Computed values

We ran r²SCAN+U on tetragonal CaV4O9 (P4/n, no. 85) and found that its formation enthalpy is -2.66 eV atom⁻¹.
We ran r²SCAN + SOC on tetragonal SrAgSeF (P4/nmm, no. 129) and found that its undoped thermopower S at 900 K with relaxation time inversely proportional to the DOS is -814 μV K⁻¹.
We ran HSE06 hybrid DFT on wurtzite LiF and found that its theoretical Eg is 10.02 eV. As measured, LiF (Fm-3m) has a band gap of 13.6 eV (direct).
When Cs2LiCrO4 (Cc) is calculated with r²SCAN+U, the E_hull is 0.0 meV/atom and the ρ_calc is 4.31 g/cm^3.
When Mg replacing Hf (Mg(Hf)) in 1T-HfTe2 (substitution level 1/9) is calculated with HSE06 hybrid DFT, the density of states within about 0.4 eV of the Fermi energy is 0.249 states/eV per atom.
When tetragonal MnIr(110) on top of c-BN(110) is calculated with r²SCAN+rVV10, the smallest cross-interface atomic separation is 1.93 Å and the interfacial dipole energy is -0.584 eV.
When BaCo2Sn2 (C2/c) is calculated with r2SCAN meta-GGA, the Co-projected spin moment magnitude from a calculation with spin-orbit coupling is 1.64 μ_B.
We ran r2SCAN meta-GGA on tetragonal MgAu4Al3 (I4/mmm, no. 139) and found that its zz component of the Mg electric-field-gradient tensor in its principal axis system is -0.07 ×10²¹ V/m², its asymmetry parameter η of the Mg EFG tensor is 0.00, its Mg quadrupolar coupling magnitude is 0.335 MHz and its highest nuclear quadrupole resonance frequency of magnesium is 0.101 MHz.
We ran r²SCAN + SOC on SiS2-type BeBr2 and found that its spin-splitting energy ΔE (VB) is 0.00 meV, its coefficient α of the SOC-induced valence-band spin splitting is 0.00 eV Å, its spin splitting of the conduction band is 0.00 meV and its spin-splitting strength α in the conduction band is 0.00 eV Å.
When orthorhombic Y3Ni4Zn4 (Immm, no. 71) is calculated with r2SCAN meta-GGA, the yttrium 4d density of states at the Fermi energy per eV per yttrium atom is 0.67, the nickel 3d density of states at the Fermi energy per eV per nickel atom is 0.38 and the zinc 3d density of states at the Fermi energy per eV per zinc atom is 0.009.
When rhombohedral Cr4SbSe8 (R-3m, no. 166) is calculated with r2SCAN meta-GGA, the resistivity × MFP, worst axis is 139 ×10⁻¹⁶ Ω m² and the transport spin polarization is 90 %.
When rhombohedral MoTeSe (R3m, no. 160) is calculated with r2SCAN meta-GGA, the ordinary index of refraction no (E ⊥ c) is 4.226 and the index of refraction for c-polarized light is 2.812.
When orthorhombic Ti3Ta3B4 (Amm2, no. 38) is calculated with r2SCAN meta-GGA, the binding energy per atom relative to free atoms (SOC included) is 6.83 eV atom⁻¹.
We ran HSE12s on the tetragonal ordered W0.625Mo0.375(110) surface (P4/mmm, no. 123) (4.4-Å-thick slab) and found that its theoretical Eg is 0.00 eV.
We ran r²SCAN+U+rVV10 on Mg3MnCl8 (R-3m) and found that its E_hull is 1 meV/atom and its ρ_calc is 2.55 g/cm^3.
When holes in Cu3NbTe3Se (R3m) is calculated with HSE06 + SOC, the 300 K Seebeck coefficient when doped to 1e+18 carriers per cubic centimeter is 380 μV K⁻¹, the 300 K Seebeck coefficient when doped to 1e+19 carriers per cubic centimeter is 191 μV K⁻¹, the 300 K Seebeck coefficient when doped to 1e+20 carriers per cubic centimeter is 60 μV K⁻¹ and the 300 K Seebeck coefficient when doped to 1e+21 carriers per cubic centimeter is 38 μV K⁻¹.